r2SCAN+rVV10 predicts that amorphous Ge29Sb19Si13Se39 (remark: a learned potential made the glass; this method failed its lab check; its conductivities tend to be low) has a harmonic Allen-Feldman heat conductivity at 300 K of 0.165 W/mK and a thermal diffusivity α at 300 K of 0.121 mm²/s.
r2SCAN+rVV10 predicts that a cubic GaAs(100)/cubic AlAs(100) stack, coincidence cell 2 has a valence-band edge of GaAs above that of AlAs of 0.55 eV. Experimentally, the interface of GaAs with AlAs has a valence band offset of 0.5 eV (GaAs's edge is the higher).
r²SCAN gives the (170) facet of orthorhombic Zr2CuGe4 (Cmcm) a surface energy γ of 1.44 J/m².
r²SCAN gives the (100) surface of MgRh3Al2 (P4/mmm) (ending in half a plane of Rh over MgAl2) a surface energy γ of 2.50 J/m².
r2SCAN+U, at 300 K with vibrations gives triclinic Cu7Mn11O24 (P1) an atomic volume at 300 K with phonon contributions (r2SCAN+U) of 10.58 Å³ per atom.
r2SCAN+U predicts that the (11-20) facet of rhombohedral La2MgVO6 (R-3) (terminated by O over O and O, from the bulk band edges) has a surface ionization potential (IP) of 5.00 eV.
r²SCAN predicts that orthorhombic cadmium silicon phosphide (Pna21) has a G-modulus of 42 GPa and a modulus of elasticity in tension of 107 GPa.
r2SCAN+rVV10 gives the (331) facet of cubic magnesium telluride (F-43m) (remark: may be polar) a surface energy γ of 0.65 J/m².
r²SCAN predicts that tetragonal NbNiRuZn (I-4m2) has a Fermi-level DOS projected onto Nb 4d orbitals (per eV per Nb atom) of 0.52, a Fermi-level DOS projected onto Ni 3d orbitals (per eV per Ni atom) of 0.32, a Fermi-level DOS projected onto Ru 4d orbitals (per eV per Ru atom) of 0.33 and a Fermi-level DOS projected onto Zn 3d orbitals (per eV per Zn atom) of 0.012.
r2SCAN+rVV10 predicts that tetragonal In2TeS4 (I4/m) has an E above hull of 48 meV/atom, an energy of cohesion of 3.38 eV/atom, a ρ of 4.51 g/cm^3 and a formation energy per atom including spin-orbit coupling of -0.504 eV/atom.
r²SCAN predicts that monoclinic CuAl5Se8 (C2) (remark: signs depend on the cell's orientation) has a piezoelectric constant e14 of 0.01 C m⁻², a piezoelectric constant e16 of 0.06 C m⁻², a piezoelectric constant e21 of 0.08 C m⁻², a piezoelectric constant e22 of -0.03 C m⁻², a piezoelectric constant e23 of -0.08 C m⁻² and a piezoelectric constant e25 of -0.01 C m⁻².
GGA-PBEsol gives hexagonal MoRhNi (P63/mmc) a c13 of 143.4 GPa, a c33 of 501.2 GPa, a c44 of 30.63 GPa, a largest local magnetic moment (spin contribution) of 0.273 Bohr magnetons, a Hill-averaged Poisson ratio of 0.423 and a polycrystalline longitudinal elastic wave velocity v_l of 5.492 km/s.
r2SCAN+U and HSE06 gives trigonal Sr3MnTi2O9 (P-3m1) an electronic dielectric constant of 5.52, an ε_ionic of 70.0, a real part of the refractive index of 2.35, a birefringence Δn of 0.001, a sub-bandgap reflectance of 0.162 and an electronic contribution to the polarizability of 25.0 Å³ per formula unit.
r²SCAN predicts that orthorhombic Ti4GeSi7 (I212121) has an unscreened plasma energy ħω_pl of 4.8 eV, a Fermi-surface rms of the electron group velocity of 0.59 ×10⁶ m/s, a N(E_F) for both spins of 0.37 per eV per atom, an electron–phonon coupling constant λ of 0.30, a transport EPC parameter of 0.31 and a median phonon energy weighted by α_tr²F(ω)/ω of 30 meV.
DFT-LDA predicts that the neutral oxygen interstitial (O_i) in monoclinic LaZn5Ga7 (C2) (relative to the pure elements, supercell of 26 atoms) (remark: doubtful: it includes the strain energy of another functional's geometry) has a formation enthalpy of -2.57 eV.
r2SCAN+SOC gives trigonal BaMg5Sb4 (P-3m1) a spin-splitting energy ΔE (VB) of 0.00 meV, a spin-splitting parameter α of the valence band of 0.00 eV Å, a magnitude of the conduction-band spin splitting of 0.00 meV and a coefficient α of the linear-in-k spin splitting in the conduction band of 0.00 eV Å.
r²SCAN gives ErCu3O2(SeO3)2Cl francisite (remark: without LO-TO splitting) a top zone-centre optical mode of 820 cm-1.
r²SCAN gives tetragonal TiMoNiAu (P4mm) a ρ of 11.17 g/cm^3, a ⟨d_NN⟩ of 2.636 Å, an a of 3.184 Å, a c of 5.857 Å and a ⟨d⟩ from the Mo site to its 14 NNs of 2.843 Å.
r²SCAN predicts that tetragonal Ti2TaNi2Al5 (P4/mbm) has an absorptive part of the interband relative permittivity at 3 eV of 12 and an absorptive part of the interband relative permittivity at 5 eV of 11.
r2SCAN+SOC gives tetragonal Ca4AsNSe (I4mm) a S_a (undoped, 600 K) of -360 μV K⁻¹, a S_a (undoped, 900 K) of -252 μV K⁻¹, a S_c (undoped, 600 K) of 9 μV K⁻¹ and a S_c (undoped, 900 K) of -17 μV K⁻¹.
r2SCAN+U+rVV10 gives trigonal NaNiIO6 (P312) a magnetic moment of 0.00 μ_B/atom.
DFT-LDA gives tetragonal BaPt2Al2 (I4/mmm) a D(E) averaged from about 0.2 eV below to about 0.2 eV above E_F of 0.436 states/eV per atom.
r2SCAN+rVV10 predicts that orthorhombic C8H6O5Zn (Pca21) has a cell volume per atom of 10.3 Å³ per atom.
r²SCAN gives monoclinic Cd3AlGa2Sb3Te3 (Cm) a m_e* of 0.05 m₀.
r2SCAN+rVV10 predicts that RbLi2Bi2SbTe3Se3 (Cm) has a magnetic moment of 0.00 μ_B/atom.
GGA-PBEsol gives orthorhombic Tm2BeB3C2 (Pmc21) a K_0 of 178 GPa.
r2SCAN+rVV10 predicts that CuC2N3 (Cmcm) has a pressure dependence ∂ν_i/∂P of the highest-frequency vibration of 4.2 cm-1/GPa, a Gruneisen parameter of the highest phonon mode of 0.03, a lowest mode Grüneisen constant from 50 cm-1 upwards of -0.65 and an incompressibility of 19 GPa.
r²SCAN predicts that ScCuSn2 (Cmcm) has a density of states at the Fermi level with spin-orbit coupling of 0.37 per eV per atom.
r2SCAN+rVV10 gives a film of orthorhombic AlGaN2(100) [wurtzite (11-20)] on tetragonal WO3(001) a W_sep of 0.91 J/m², a closest atomic contact across the interface of 1.84 Å and an interface dipole (ID) of -0.27 eV.
r²SCAN gives orthorhombic La2Pt2Ga (Cmmm) a stiffness matrix element C11 of 94.3 GPa, a stiffness matrix element C12 of 74.7 GPa, a stiffness matrix element C13 of 64.3 GPa, a stiffness matrix element C22 of 132 GPa, a stiffness matrix element C23 of 55.4 GPa and a stiffness matrix element C33 of 113 GPa.
r²SCAN predicts that Ca2MgTeO6 (P21/c) has a mean Ca on-site force constant of 128 N/m, a mean Mg on-site force constant of 159 N/m, a mean Te on-site force constant of 797 N/m and a mean O on-site force constant of 218 N/m.
r2SCAN+rVV10 predicts that monoclinic BiTeSe3 (P21/m) has a ρ of 6.12 g/cm^3.